compound & symmetry & method & remark & result \\
\hline
Al2Ge2O7 & P1, #1 & GGA-PBEsol & - & conventional cell volume (Z = 1) 109.2 Å³ \\
LiNbFe2P2 & Pmma, #51 & r²SCAN & - & cell volume (Z = 2) 159.2 Å³ \\
CsNiO2 & Fd-3m, #227 & r2SCAN+U & - & volume of the conventional unit cell 586.6 Å³; number of atoms in the cell 32 \\
VNbP2 & Pmc2_1, #26 & r2SCAN+SOC & - & cell volume (8 atoms) 119.6 Å³ \\
Hf2O3(CO2)3(CO3) & P2_1/c, #14 & r2SCAN+rVV10 & - & unit cell volume (72 atoms) 915.8 Å³ \\
Ni2AgSb & Fm-3m & BEEF-vdW & - & cell volume V 243.4 Å³; number of formula units Z 4; volume per atom 15.21 Å³ \\
HfZrTi2O8 & Cm, #8 & GGA-PBE & doubtful: the cell may not be fully relaxed & unit cell volume 312.8 Å³; number of formula units Z 2; volume per atom 13.04 Å³ \\
Hf2Pt9Ga & P4/mmm, #123 & r²SCAN & - & conventional cell volume 188.5 Å³; number of atoms in the cell 12 \\
CuTaS3 & Amm2, #38 & GGA-PBEsol & - & unit cell volume 171.5 Å³; number of formula units Z 2 \\
L12 AuTi3 & - & r²SCAN & - & conventional cell volume 66.78 Å³; number of formula units Z 1; volume per atom 16.70 Å³ \\
alpha-magnesium & - & GGA-PBE & - & cell volume 45.90 Å³; number of atoms in the cell 2 \\
Sn5GeN8 & Pm, #6 & r²SCAN & - & unit-cell volume 221.3 Å³; number of formula units Z 1; volume per atom 15.81 Å³ \\